r2SCAN+SOC predicts that Ba2TeSe3 in Immm (remark: The undoped crystal's own electrons and holes change the coefficient by 10 μV/K or more up to 10²¹ per cm³ at 300 K, up to 10²¹ at 600 K and up to 10²¹ at 900 K, and the second set's often at heavier doping and lower temperature too. Those values, of which some even have their sign reversed, hang on the overlap, and on giving electrons and holes the same relaxation time. r2SCAN can close a real gap. HSE06 gives these bands no gap) has an intrinsic a-axis thermopower at 300 K of 16 uV/K, an intrinsic a-axis thermopower at 600 K of 32 uV/K, an intrinsic a-axis thermopower at 900 K of 48 uV/K, an intrinsic b-axis thermopower at 600 K of -4 uV/K and an intrinsic b-axis thermopower at 900 K of -7 uV/K.
r2SCAN predicts that Ca4RuIr3Ga2Si2 in Fmm2, No. 42 has a ρ of 6.980 g cm⁻³, a mean distance to the closest neighbouring atom of 2.624 Å, an a-axis length of 8.475 Å, a b-axis lattice constant of 8.478 Å, a c lattice constant of 13.69 Å and an average distance d_avg from Ir to the 4 nearest atoms of 2.470 Å.
LDA gives GaBP2 in P3m1, No. 156 (+3% (0001) biaxial strain) a strain energy per atom of 21.71 meV/atom and an average in-plane stress (tensile positive) of 7.194 GPa.
r2SCAN+rVV10 gives SrCa2Se3 in P-3m1, No. 164 (temperature: 600 K) a frequency ω at which the normalized cumulative κL reaches 50% of 76 cm-1 and a frequency ω at which the normalized cumulative κL reaches 90% of 128 cm-1.
r2SCAN gives NbFeRh2 in I4/mmm, No. 139 a formation energy of -0.38 eV atom⁻¹.
r2SCAN gives Hf3Ti2In in Cmmm, No. 65 a calculated band gap of 0.00 eV.
r2SCAN gives Sm5Ga3 in P4/ncc a mean Bader effective charge QB of Sm of 1.10 e and a mean Bader effective charge QB of Ga of -1.83 e.
PBEsol predicts that Fr3TeSe in P-6 has an incompressibility of 13 GPa.
r2SCAN+rVV10 gives Tl2YSb4O12Cl in R-3, No. 148 an area-averaged γ of the equilibrium crystal shape (ECS) of 0.53 J/m2, a fraction of the Wulff shape covered by the predominant {hkl} family of 65 %, a flatness of the equilibrium crystal shape of 3.84, a crystal elongation from the Wulff construction of 1, an equilibrium crystal shape (ECS) sphericity Ψ of 0.69 and a formation energy at a particle size of 5 nm of -1.725 eV atom⁻¹.
r2SCAN predicts that BaSr7Nb8O24 in Pm-3m has an optical reflectivity R at 450 nm of 6 %, an optical reflectivity R at 550 nm of 16 %, an optical reflectivity R at 633 nm of 83 % and an optical reflectivity R at 650 nm of 85 %.
r2SCAN+SOC gives Fe6Pd12Pt in R-3, No. 148 an orbital magnetic moment of platinum with spins along c of 0.137 μB and a local orbital moment on Pt for spin quantisation along the a axis of 0.099 μB.
r2SCAN predicts that CsCl-type IrGa has a G of 69.1 GPa, a tensile modulus of 190 GPa, a transverse contraction ratio of 0.37, a ρ of 15.7 g cm⁻³, a bulk modulus of 246 GPa and a Ranganathan–Ostoja-Starzewski anisotropy index of 0.00.